Fm3̄m MgS(100) with a F4̄3m BeTe(110) overlayer | r²SCAN+rVV10 with HSE06 band edges | valence-band offset (film minus the substrate) 1.37 eV | conduction-band offset (film minus the substrate) -0.0772 eV
R3̄c AlF₃(011̄2) with a Pnma SrCaSn(100) overlayer | r²SCAN+rVV10 with HSE06 band edges | valence-band offset (film minus the substrate) 9.94 eV | conduction-band offset (film minus the substrate) -0.19 eV
Pmc2₁ ScAlN₂(110) [wurtzite (10-10)] with a P3̄m1 HfSe₂(0001) overlayer | r²SCAN+rVV10 with HSE06 band edges | valence-band offset (film minus the substrate) -0.173 eV | conduction-band offset (film minus the substrate) -3.38 eV
P4̄m2 AlInAs₂(100) [zincblende (110)] with a F4̄3m InAs(110) overlayer, fit 3 | r²SCAN+rVV10 with dielectric-dependent hybrid r²SCAN band edges (remark: this method missed its lab check) | valence-band offset (film minus the substrate) 0.27 eV | conduction-band offset (film minus the substrate) -1.03 eV
Fd3̄m Si(111) with a P3̄m1 SnS₂(0001) overlayer | r²SCAN+rVV10 with HSE06 band edges | valence-band offset (film minus the substrate) -1.11 eV | conduction-band offset (film minus the substrate) 0.06 eV
I4̄2d AgInTe₂(001) with a P6₃mc CdS(101̄0) overlayer | r²SCAN+rVV10 with HSE06 band edges | valence-band offset (film minus the substrate) -1.26 eV | conduction-band offset (film minus the substrate) 0.132 eV
I4̄2d ZnSiAs₂(110) with a F4̄3m AlP(110) overlayer, fit 2 | HSE06 (remark: this method missed its lab check) | valence-band offset (film minus the substrate) -0.90 eV | conduction-band offset (film minus the substrate) -0.33 eV
C2/c Ta₂O₅(100) with a R3̄m RbHoS₂(101̄4) overlayer | r²SCAN+rVV10 with HSE06 band edges (remark: 4f levels left out) | valence-band offset (film minus the substrate) 2.70 eV | conduction-band offset (film minus the substrate) 1.17 eV
Pbam PbZrO₃(001) with a P4mm BaTiO₃(100) overlayer | r²SCAN+rVV10 with HSE06 band edges | valence-band offset (film minus the substrate) -0.50 eV | conduction-band offset (film minus the substrate) -0.75 eV
R3̄c Al₂O₃(0001) with a Pm3̄m CsCl(110) overlayer | r²SCAN+rVV10 with HSE06 band edges | valence-band offset (film minus the substrate) 0.312 eV | conduction-band offset (film minus the substrate) -1.30 eV
P6₃mc ZnO(112̄0) with a P6₃mc InN(101̄0) overlayer | r²SCAN+rVV10 with HSE06 band edges | valence-band offset (film minus the substrate) 0.949 eV | conduction-band offset (film minus the substrate) -0.888 eV [lab value: the interface of InN with ZnO: valence band offset = 0.82 eV (in size, (0001) face, photoemission), conduction band offset = 1.85 eV (in size, (0001) face, photoemission)]
I-42d AgInSe2(101) on I-42d AgInS2(101) | r²SCAN+rVV10 with HSE06 band edges (remark: not checked against measurements) | valence-band offset (film minus the substrate) 0.36 eV | conduction-band offset (film minus the substrate) -0.21 eV
I4/mcm Ba₃TiS₅(001) with a Fm3̄m LiF(100) overlayer | r²SCAN+rVV10 with HSE06 band edges | valence-band offset (film minus the substrate) -6.03 eV | conduction-band offset (film minus the substrate) 3.62 eV
P3̄m1 Ge₂As₂Te₅(0001) with an I4/mmm Sm₂O₂Te(102) overlayer | r²SCAN+rVV10 with HSE06 band edges (remark: 4f levels left out) | valence-band offset (film minus the substrate) 0.26 eV | conduction-band offset (film minus the substrate) 1.84 eV
Fm3̄m Cs₂PtCl₆(111) with a P3̄m1 HfS₂(0001) overlayer | r²SCAN+rVV10 with HSE06 band edges | valence-band offset (film minus the substrate) 0.682 eV | conduction-band offset (film minus the substrate) -0.626 eV
F4̄3m AlP(110) with a F4̄3m SiGe(110) overlayer | r²SCAN+rVV10 with HSE06 band edges (remark: not checked against measurements) | valence-band offset (film minus the substrate) 1.65 eV
Fm3̄m CaF₂(110) with a P4̄3m Cu₃TaS₄(110) overlayer | r²SCAN+rVV10 with HSE06 band edges | valence-band offset (film minus the substrate) 4.11 eV | conduction-band offset (film minus the substrate) -2.54 eV
P2₁/c ZnAs₂(100) with a P3̄m1 La₂O₂S(011̄1) overlayer | r²SCAN+rVV10 with HSE06 band edges | valence-band offset (film minus the substrate) -2.20 eV | conduction-band offset (film minus the substrate) 1.01 eV
P3₁21 BaZnO₂(101̄0) with a P3̄m1 HfSe₂(0001) overlayer | r²SCAN+rVV10 with HSE06 band edges | valence-band offset (film minus the substrate) -0.03 eV | conduction-band offset (film minus the substrate) -3.01 eV
Fm-3m NaI(110) on Im-3 IrP3(110) | r²SCAN+rVV10 with HSE06 band edges | valence-band offset (film minus the substrate) -2.86 eV | conduction-band offset (film minus the substrate) 0.911 eV
R3m MoS₂(0001) with a P4₂/mnm GeO₂(110) overlayer | r²SCAN+rVV10 with HSE06 band edges | valence-band offset (film minus the substrate) -3.74 eV | conduction-band offset (film minus the substrate) -1.40 eV
Ibam SiS₂(100) with a P4₂/m La₂Pd₂O₅(110) overlayer | r²SCAN+rVV10 with HSE06 band edges | valence-band offset (film minus the substrate) 2.83 eV | conduction-band offset (film minus the substrate) 1.82 eV
F4̄3m YNiSb(110) with a F4̄3m GaSb(110) overlayer, fit 2 | r²SCAN+rVV10 with HSE06 band edges | valence-band offset (film minus the substrate) -0.0591 eV | conduction-band offset (film minus the substrate) 0.155 eV
I4̄2d ZnGeAs₂(101) with a Fm3̄m PbS(110) overlayer | r²SCAN+rVV10 with HSE06 band edges | valence-band offset (film minus the substrate) 0.105 eV | conduction-band offset (film minus the substrate) -0.473 eV